| formula | space group | theory | mean interband ε2 from 800 to 2500 nm |
|---|---|---|---|
| Al₄Ir₃Rh | I4/mmm, #139 | r2SCAN | 25 |
| BaIrSn5 | P4/mmm | r2SCAN | 45 |
| P₂Pt₇Sc | I4/mmm, #139 | r2SCAN | 26 |
| AlLa₂Pd₃Si₄ | P4̄m2, #115 | r2SCAN | 23 |
| O₆Pa₂Th | P3̄m1, #164 | r2SCAN | 10 |
| Fe₃W | P4/mmm, #123 | r2SCAN | 45 |
| AlPb₃Zr₅ | P6₃/mcm, #193 | r2SCAN | 27 |
| AlSc₂Zn₁₆ | R3m, #160 | r2SCAN | 47 |
| Ba2PdAl4Si3 | P-4m2 | r2SCAN | 35 |
| Ga₂Pd₈Te | C2/m, #12 | r2SCAN | 33 |
| Bi₄Ca₂Zn₃ | Cmce, #64 | r²SCAN+rVV10 | 22 |
| ordered Zr₂Ga₀.₅Al₀.₅ | P4/mcc, #124 | r2SCAN | 32 |
| AgAlAu | Cmcm, #63 | r2SCAN | 28 |
| AlHf₈ | I4/mmm, #139 | r2SCAN | 56 |
| Au₂Pd₈Y | C2/m, #12 | r2SCAN | 43 |
| InTe₂Zr | P3̄m1, #164 | r²SCAN+rVV10 | 11 |
| Ga₂IrSc₄Zn | R3̄m, #166 | r2SCAN | 32 |
| P₂Ru₃SiZr₃ | P6̄2m, #189 | r2SCAN | 24 |
| NiTaTe₅ | Cmcm, #63 | r²SCAN+rVV10 | 25 |
| Ir2Pt | P-3m1 | r2SCAN | 87 |
| Al₂Ti₃ | R3̄m, #166 | r2SCAN | 28 |
| Ti2Pt9Au | P4/mmm | r2SCAN | 46 |
| FeRh₅Ti₄ | P4/mmm, #123 | r2SCAN | 31 |
| Zr2AlB2 | Cmmm | r2SCAN | 26 |
| Al₂Pd₈Sc | Immm, #71 | r2SCAN | 36 |
| BIr₂RuY | P4/mmm, #123 | r2SCAN | 21 |
| CdLi₂Sb | Fm3̄m, #225 | r2SCAN | 1.1 |
| ordered ZnIn₀.₅Ga₄.₅ | P6/mmm, #191 | r2SCAN | 103 |
| CSe₂TeY₄ | P2/m, #10 | r2SCAN | 10 |
| AuTe2S | P-1 | r²SCAN+rVV10 | 19 |
| Ni₂RuTi | P4/mmm, #123 | r2SCAN | 37 |
| Ir₉NiTi₂ | P4/mmm, #123 | r2SCAN | 68 |